DFT results

GdPtF7 (P21/c)
functional: DFT (r2SCAN)
ratio of bulk modulus to shear modulus: 1.75
longitudinal sound velocity: 3.88 km s⁻¹
shear sound velocity: 2.21 km s⁻¹
average sound velocity: 2.45 km s⁻¹
Debye characteristic temperature: 300 K
glass limit of κ_lat: 0.78 W m⁻¹ K⁻¹

P4/mmm TiAl (101) deposited on I41md NbAs (001)
functional: r²SCAN+rVV10
minimum distance across the interface d_min: 2.56 Å

V6W5Mo (Immm)
functional: DFT (r2SCAN)
colour parameter L*: 80
CIE 1976 a* coordinate: 0.00
b* value: 1
CIELAB chroma: 1

Ti2Ge (P63/mmc)
functional: DFT (r2SCAN)
E_f: -0.6 eV per atom

Tl2MnVF6 (Fm-3m)
functional: hybrid DFT (HSE06)
calculated minimum vertical gap between the valence and conduction bands: 2.22 eV
calculated band gap including spin-orbit coupling: 2.00 eV

Y2Cu3AgAl4 (P-4m2)
functional: DFT (r2SCAN)
width of the hyperbolic region: 0.00 eV
average interband dielectric loss factor ε″ over the 800–2500 nm band: 30

Cu6InO8 (Fm-3m)
functional: r²SCAN, harmonic
r²SCAN maximum phonon frequency ω_max: 591 cm⁻¹
r2SCAN frequency of the softest cell-doubling mode (imaginary shown as negative): 71 cm⁻¹
upper-to-lower edge frequency ratio of the lowest phonon band gap (r2SCAN, 1 if no gap): 1
harmonic ρc_v(298 K) from r2SCAN: 2.531 MJ/(m³·K)

RbMnVO4 (P63)
functional: r²SCAN+rVV10
maximum on-site magnetic moment: 3.83 μ_B
magnetization: 0.00 T
ferromagnetic stabilization energy relative to the lowest competing magnetic order: -22 meV per magnetic atom

CuGa2Te3I (Cm)
functional: hybrid DFT (HSE06)
calculated VBM–CBM gap: 1.3 eV

Ba3Rh4Ge16 (I4/mmm)
functional: DFT (r2SCAN)
worst-axis resistivity scaling figure of merit ρ0 × λ: 33.3 ×10⁻¹⁶ Ω m²

Pt5TlAs (P4/mmm), holes
functional: HSE06 + spin-orbit coupling
thermopower at room temperature for a doping level of 1e+18 cm⁻³: -2 uV/K
thermopower at room temperature for a doping level of 1e+19 cm⁻³: -2 uV/K
thermopower at room temperature for a doping level of 1e+20 cm⁻³: -1 uV/K
thermopower at room temperature for a doping level of 1e+21 cm⁻³: 3 uV/K

AcSF (P4/nmm), V_Ac
functional: r²SCAN with HSE06 band edges
remark: further charges may be stable
zero-phonon line (ZPL) for electron capture at q = -2: 1.49 eV
structural relaxation energy after a defect of charge -2 captures an electron: 0.85 eV
avg. phonon energy (e⁻ capture at q = -2): 25 meV
lower bound on the Huang–Rhys factor S for electron capture in charge state -2: 34.1
classical nonradiative multiphonon (NMP) barrier for electron capture in charge state -2: 0.12 eV
peak photon energy emitted if electron capture by the -2 charge state is radiative: 0.63 eV

Cs3K3CdCl8 (R-3m)
functional: r²SCAN+rVV10 shifted to the HSE06 gap
refractive index in the long-wavelength limit: 1.57
high-frequency relative permittivity: 2.48
refractive index at a wavelength of 589 nm: 1.59
zero-frequency electronic birefringence Δn(0): 0.008
refractive-index anisotropy at 589 nm: 0.009
Abbe number: 45

IrGa (C2/m), 193Ir Mössbauer spectrum
functional: DFT (r2SCAN)
Ir Mössbauer isomer shift with respect to iridium metal: -1.05 mm/s

chalcopyrite cadmium germanium diarsenide
functional: r²SCAN+rVV10
per cent change in a-axis length for a unit-cell volume change of 1 per cent: 0.30
per cent change in c-axis length for a unit-cell volume change of 1 per cent: 0.39

BaCaLaBiO6 (P42/nnm)
functional: DFT (r2SCAN)
Bi 6s electron count per atom (filled states): 0.9
barycentre of the filled part of the Bi 6s band referenced to the valence band edge Ev: -8.02 eV
Bi 6p electron count per atom (filled states): 1.1
barycentre of the filled part of the Bi 6p band referenced to the valence band edge Ev: -3.42 eV
O 2p electron count per atom (filled states): 5.1
barycentre of the filled part of the O 2p band referenced to the valence band edge Ev: -1.33 eV

InTaSe2 (10-10) (P-6m2), InSe2 termination above Ta and, on the other side, Ta termination above InSe2
functional: DFT (r2SCAN)
mean specific surface energy: 0.71 J/m^2
mean surface stress (fxx + fyy)/2 (tension positive): 1.0 N/m

K2Ru3O8 (C2/m), 99Ru nuclear gamma resonance (NGR) spectrum
functional: DFT (r2SCAN)
⟨δ⟩ relative to Ru metal: -0.09 mm/s

Ca5Sn2Ge2Te3 (110) (P4/mmm)
functional: DFT (r2SCAN)
surface formation energy: 0.4 J/m^2

BaLa2SnO6 (001) (P21/c), 17.4 Å slab
functional: hybrid DFT (HSE06)
calculated VBM–CBM gap: 3.8 eV

europous chloride (100) (Pnma), Cl termination above Cl and 2 Eu
functional: r²SCAN+rVV10
calculated Eg(surface): 1.21 eV

Na2CaSnBr6 (R3)
functional: MACE-MPA-0 (machine-learned potential)
isotropic shear modulus μ (Hill approximation): 7.80 GPa
aggregate Young's modulus Y (VRH): 20.65 GPa
second-order elastic constant C11: 29.34 GPa
second-order elastic constant C12: 14.26 GPa
second-order elastic constant C13: 15.22 GPa
second-order elastic constant C33: 27.04 GPa

Li2MoBr6 (R-3)
functional: r²SCAN+U+rVV10
effective DOS Nv (T = 300 K): 1.8e+20 cm^-3
separation of the two highest valence bands in the VBM spin channel: 0.16 eV
energy separation between the spin-up and spin-down valence-band maxima: 0.24 eV

Ca2La6CoRu (Fm-3m)
functional: DFT (r2SCAN)
cell volume per atom: 35 Å³ per atom

Sr2IrZn2 (C2/m)
functional: DFT (r2SCAN)
minimum iridium–zinc bond distance d_min: 2.45 Å
minimum strontium–zinc bond distance d_min: 3.10 Å
minimum strontium–iridium bond distance d_min: 3.11 Å

CuAsS (P-3m1)
functional: PET-OMat-S (machine-learned potential)
isotropic shear modulus μ (Hill approximation): 24.15 GPa
aggregate Young's modulus Y (VRH): 64.84 GPa
second-order elastic constant C11: 101.9 GPa
second-order elastic constant C12: 58.12 GPa
second-order elastic constant C13: 38.27 GPa
second-order elastic constant C33: 146.9 GPa

Rb2Pd3S4 (Fmmm)
functional: r²SCAN + spin-orbit coupling
remark: The undoped crystal's own electrons and holes change the coefficient by 10 μV/K or more up to 10¹⁸ per cm³ at 900 K, and the second set's often at heavier doping and lower temperature too. Those values hang on the gap, and on giving electrons and holes the same relaxation time. r2SCAN usually makes a gap too narrow. HSE06 gives these bands a gap of 2.20 eV
undoped Seebeck coefficient at 900 K: -623 uV/K

Sr3La4O9 (Cc)
functional: DFT (r2SCAN)
La 5d electron count per atom (filled states): 1.2
barycentre of the filled part of the La 5d band referenced to the valence band edge Ev: -1.76 eV
La 4f electron count per atom (filled states): 0.2
barycentre of the filled part of the La 4f band referenced to the valence band edge Ev: -0.98 eV
O 2p electron count per atom (filled states): 5.0
barycentre of the filled part of the O 2p band referenced to the valence band edge Ev: -1.20 eV

KGd2CuMo4O16 (C2/c)
functional: DFT (r2SCAN)
C46: -0.4 GPa

β-lithium alanate
functional: r²SCAN+rVV10
Li phonon band center: 222 cm⁻¹
Al phonon band center: 245 cm⁻¹
H phonon band center: 1059 cm⁻¹

delafossite CuInO2 (R-3m), holes
functional: r²SCAN + spin-orbit coupling
remark: The undoped crystal's own electrons and holes change the coefficient by 10 μV/K or more up to 10¹⁹ per cm³ at 600 K and up to 10²⁰ at 900 K, and the second set's often at heavier doping and lower temperature too. Those values, of which some even have their sign reversed, hang on the gap, and on giving electrons and holes the same relaxation time. r2SCAN usually makes a gap too narrow. HSE06 gives these bands a gap of 1.68 eV
thermopower at 900 K for a doping level of 1e+18 cm⁻³: -190 uV/K
thermopower at 900 K for a doping level of 1e+19 cm⁻³: 94 uV/K
thermopower at 900 K for a doping level of 1e+20 cm⁻³: 460 uV/K
thermopower at 900 K for a doping level of 1e+21 cm⁻³: 277 uV/K

Sr2TaMoO6 (Fm-3m)
functional: r²SCAN+U
me*: 0.62 m_e